## Sr<sub>4</sub>V<sub>4</sub>O<sub>11</sub> in Pm
Meep, on r2SCAN+U with the gap of HSE06 results
ER of the wire-grid polarizer (WGP) at 365 nm: 3.4 dB
transmission of the wire grid at 365 nm: 77 %

## YPt<sub>2</sub>Al<sub>2</sub> in I4/mmm
Meep, on r2SCAN results
ER of the wire-grid polarizer (WGP) at 365 nm: 20.6 dB
transmission of the wire grid at 365 nm: 65 %

## NaCaLa6Al12Th8Si12O20 in R-3m
Meep, on r2SCAN results
ER of the wire-grid polarizer (WGP) at 365 nm: 25.3 dB
transmission of the wire grid at 365 nm: 66 %

## Ti<sub>6</sub>ON<sub>2</sub> in Pnnm
Meep, on r2SCAN results
ER of the wire-grid polarizer (WGP) at 365 nm: 25.2 dB
transmission of the wire grid at 365 nm: 65 %

## TiNb<sub>2</sub>C<sub>2</sub> in C2/c
Meep, on r2SCAN results
ER of the wire-grid polarizer (WGP) at 365 nm: 30.7 dB
transmission of the wire grid at 365 nm: 65 %

## Zr<sub>3</sub>Tc<sub>2</sub>Ga in P-3m1
Meep, on r2SCAN results
ER of the wire-grid polarizer (WGP) at 365 nm: 41.6 dB
transmission of the wire grid at 365 nm: 64 %